At the r2SCAN level, cubic Laves phase Ni$_{2}$Ca shows a mean linear thermal expansion at 300 K in the full quasi-harmonic approximation by r2SCAN of 15.9 10⁻⁶/K and a share of the positive part of the expansion at 300 K that modes with a negative Grüneisen parameter cancel, by r2SCAN of 0.00 %. At the r2SCAN+rVV10 level, MgSiS$_{3}$ in P2$_{1}$/m, #11 (at 300 kelvin) shows a median speed (heat carriers along the best direction) of 3.0 km/s and a median lifetime (heat carriers along the best direction) of 7.2 ps.